Simulation summary

Within DFT (PBEsol), cubic perovskite BaMoO<sub>3</sub> is found to have a cell volume (Z = 1) of 64.45 Å³.
CuRh<sub>3</sub> (Pm-3m) was studied in DFT (PBEsol), where its cell volume equals 52.43 Å³ and its number of atoms in the cell equals 4.
Within DFT (PBEsol), BiPd (P6<sub>3</sub>/mmc) is found to have a cell volume of 88.39 Å³ and a number of atoms in the cell of 4.
Within DFT (PBEsol), Zr4C3N (Pm-3m) is found to have a cell volume (8 atoms) of 100.1 Å³.
Within vdW-DF-C09, GaAlSb<sub>2</sub> (C2/m) is found to have a cell volume of 479.4 Å³, a number of formula units Z of 4 and a volume per atom of 29.96 Å³.
Within HISS, Ta<sub>3</sub>VIr<sub>2</sub> (Fmm2) is found to have a cell volume (24 atoms) of 398.7 Å³.
Within r2SCAN meta-GGA, thorium dioxide (Fm-3m) is found to have a cell volume (Z = 4) of 175.8 Å³.
Within DFT (PBEsol), Ti<sub>2</sub>Ta<sub>2</sub>Nb<sub>2</sub>C<sub>3</sub> (C2/m) is found to have a cell volume (Z = 2) of 241.4 Å³ and a volume per atom of 13.41 Å³.
KRuS<sub>3</sub> (R-3m) was studied in r2SCAN meta-GGA, where its cell volume (hexagonal axes, Z = 6) equals 687.5 Å³ and its volume per atom equals 22.92 Å³.
Mo2C8O2NCl4 (Amm2) was studied in r2SCAN+rVV10, where its cell volume equals 956.1 Å³ and its number of atoms in the cell equals 68.
MgPbSn2Se4 (P2/m) was studied in DFT-LDA, where its cell volume (Z = 1) equals 203.8 Å³.
face-centered cubic potassium was studied in PET-MAD-S 1.6 (machine-learned potential), where its cell volume equals 306.7 Å³ and its number of atoms in the cell equals 4.
Within DFT (PBEsol), Li<sub>2</sub>CP<sub>2</sub> (Fmmm) is found to have a cell volume of 470.4 Å³ and a number of atoms in the cell of 20.
bismuth tantalate (I4<sub>1</sub>/a) was studied in HSE06 hybrid DFT, where its cell volume (24 atoms) equals 320.4 Å³ and its volume per atom equals 13.35 Å³.
Within PET-OMAD-S (machine-learned potential), Lu<sub>3</sub>ZrTe<sub>4</sub> (Pm-3m) is found to have a cell volume (8 atoms) of 210.8 Å³.
CoAl(BO3)2 (R-3) was studied in HSEsol, where its cell volume (hexagonal axes, 30 atoms) equals 229.8 Å³ and its volume per atom equals 7.660 Å³.